CsYInTe₃ [P2₁/m, No. 11] by r2SCAN+rVV10 -> E_above_hull 67 meV/atom, cohesive energy 3.74 eV/atom, DOS at E_F 0.37 per eV per atom, unrenormalised electronic heat capacity coefficient 5.28 mJ/(mol K²), crystallographic density D_x 5.18 g/cm³, energy of formation including the spin-orbit interaction -1.192 eV/atom
Ag7S5 [C2/m] by r2SCAN meta-GGA -> E_above_hull 65 meV/atom, cohesive energy 2.95 eV/atom, DOS at E_F 0.31 per eV per atom, unrenormalised electronic heat capacity coefficient 8.8 mJ/(mol K²), crystallographic density D_x 6.53 g/cm³
Nd₂ScSi₂ [P4/mbm, No. 127] by r2SCAN meta-GGA -> E_above_hull 0.0 meV/atom, DOS at E_F 0.59 per eV per atom, unrenormalised electronic heat capacity coefficient 6.95 mJ/(mol K²), crystallographic density D_x 5.35 g/cm³, total magnetic moment without the 4f contribution 0.45 μB per formula unit
YbRh2SiP [I4mm] by r2SCAN meta-GGA -> E_above_hull 0.0 meV/atom, cohesive energy 5.36 eV/atom, DOS at E_F 0.60 per eV per atom, unrenormalised electronic heat capacity coefficient 7.05 mJ/(mol K²), crystallographic density D_x 9.27 g/cm³, energy of formation including the spin-orbit interaction -1.175 eV/atom
Mn4Ge7 [P-4c2] by r2SCAN meta-GGA -> E_above_hull 163 meV/atom, cohesive energy 3.59 eV/atom, DOS at E_F 0.13 per eV per atom, unrenormalised electronic heat capacity coefficient 3.3 mJ/(mol K²), crystallographic density D_x 7.40 g/cm³
Na₂PaNpTe₄ [P2/m, No. 10] by r2SCAN+rVV10 -> E_above_hull 11 meV/atom, cohesive energy 4.21 eV/atom, DOS at E_F 0.29 per eV per atom, unrenormalised electronic heat capacity coefficient 5.44 mJ/(mol K²), crystallographic density D_x 6.64 g/cm³, energy of formation including the spin-orbit interaction -1.165 eV/atom
Y₇Co₂Se₂ [Imm2, No. 44] by r2SCAN meta-GGA -> E_above_hull 32 meV/atom, cohesive energy 4.71 eV/atom, DOS at E_F 0.58 per eV per atom, unrenormalised electronic heat capacity coefficient 15.1 mJ/(mol K²), crystallographic density D_x 5.44 g/cm³
Mn₃Ga₄ [C2/m, No. 12] by r2SCAN meta-GGA -> E_above_hull 58 meV/atom, cohesive energy 3.16 eV/atom, DOS at E_F 0.48 per eV per atom, unrenormalised electronic heat capacity coefficient 7.98 mJ/(mol K²), crystallographic density D_x 6.95 g/cm³